Co<sub>2</sub>PbGe<sub>2</sub> (space group P-3m1); HSE06; cell volume V (Z = 1) 79.29 Å³; volume per atom 15.86 Å³
Y7B3 (space group P3); r²SCAN; cell volume V 1941 Å³; number of formula units Z 8
SrSnZr<sub>2</sub>O<sub>6</sub> (space group P4/mmm); vdW-DF-C09; cell volume V (10 atoms) 141.7 Å³
AuSr₂N (space group R3m); r²SCAN; cell volume V (hexagonal axes) 290.0 Å³; number of atoms in the cell 12; volume per atom 24.17 Å³
Sr<sub>2</sub>PdH<sub>4</sub> (space group I4/mmm); PET-MAD-S 1.6 (machine-learned potential); cell volume V 207.7 Å³; number of atoms in the cell 14
BaMg<sub>2</sub>PNO<sub>8</sub> (space group P3); HSE06; cell volume V (Z = 1) 186.5 Å³
Y<sub>2</sub>PtSe<sub>2</sub> (space group P-3m1); r²SCAN; cell volume V (Z = 1) 144.4 Å³
anti-Ruddlesden-Popper Ba<sub>4</sub>Bi<sub>2</sub>O; vdW-DF3-opt1; cell volume V (Z = 2) 508.5 Å³
HfIn<sub>2</sub> (space group P4/mmm); r²SCAN+SOC; cell volume V (Z = 1) 70.29 Å³; volume per atom 23.43 Å³
NbAu<sub>2</sub> (space group I4/mmm); r²SCAN; cell volume V 104.7 Å³; number of atoms in the cell 6
UNiSn<sub>5</sub> (space group P4/mmm); r²SCAN; cell volume V (7 atoms) 164.4 Å³
NaBiF₆ (space group Fm3̄m, No. 225); PBEsol; cell volume V 645.2 Å³; number of atoms in the cell 32